First-principles data

- Al-terminated Ta2AlC (0001) (211 MAX structure)/NiAl (110) interface: r2SCAN+rVV10 work of interfacial separation per unit area 3.25 J/m2, adhesion energy Wad (capped at twice the metal's surface energy) 3.25 J/m2, interfacial separation 2.20 Å
- tetragonal TbTiP in P4/nmm: r2SCAN, for its lowest face surface formation energy per unit area 0.96 J/m2, work function 2.73 eV
- orthorhombic Tm(OH)2Cl in Pnma: r2SCAN+rVV10 shifted to the HSE06 gap static index of refraction (electronic only) 1.80, electronic part of the relative permittivity (εel) 3.25, RI at 589 nm 1.82, double refraction at long wavelengths 0.053, refractive-index anisotropy at 589 nm 0.055, constringence 56
- orthorhombic SrCuScS3 in Cmcm, Sr antisite on the Cu site (Sr_Cu): r2SCAN with HSE06 band edges (+/0) defect level above the top of the valence band 1.85 eV, (+/0) defect level below the bottom of the conduction band 0.03 eV